{"formula": "Ba₂PtIn₃", "sg": "Cm", "xc": "r²SCAN", "average Bader charge of Ba [e]": 1.21, "average Bader charge of Pt [e]": -1.41, "average Bader charge of In [e]": -0.34}